{"compound": "ThSF2", "space_group": "Pmmn", "method": "DFT (r2SCAN)", "closest F–F contact distance [Å]": 2.44, "shortest Th–F bond length [Å]": 2.45, "shortest Th–S bond length [Å]": 2.90}
{"compound": "Ce₃Y₂ThN₆", "space_group": "C2/m, no. 12", "method": "DFT (r2SCAN)", "shortest Y–N bond length [Å]": 2.49, "shortest Th–N bond length [Å]": 2.51, "shortest Ce–N bond length [Å]": 2.53}
{"compound": "C₁₆H₁₄N₂O₅", "space_group": "P1̄, no. 2", "method": "r²SCAN+rVV10", "shortest H–O bond length [Å]": 0.98, "shortest C–H bond length [Å]": 1.08, "shortest O–N bond length [Å]": 1.23, "shortest C–O bond length [Å]": 1.34, "closest C–C contact distance [Å]": 1.36}
{"compound": "Rb2LiTiBr6", "space_group": "C2/m", "method": "r²SCAN+U+rVV10", "shortest Ti–Br bond length [Å]": 2.58, "shortest Li–Br bond length [Å]": 2.66, "shortest Rb–Br bond length [Å]": 3.63}
{"compound": "Nb2NiPd", "space_group": "P4/mmm", "method": "DFT (r2SCAN)", "shortest Nb–Ni bond length [Å]": 2.69, "closest Pd–Pd contact distance [Å]": 2.77}
{"compound": "SrThBr₆", "space_group": "Pmma, no. 51", "method": "r²SCAN+rVV10", "shortest Th–Br bond length [Å]": 3.00, "shortest Sr–Br bond length [Å]": 3.13}
{"compound": "RhIrGa₄", "space_group": "I4₁/amd, no. 141", "method": "DFT (r2SCAN)", "shortest Rh–Ga bond length [Å]": 2.53, "shortest Ir–Ga bond length [Å]": 2.54}
{"compound": "Zr₂AuSb₃", "space_group": "P4̄m2, no. 115", "method": "DFT (r2SCAN)", "shortest Au–Sb bond length [Å]": 2.83, "shortest Zr–Sb bond length [Å]": 2.98}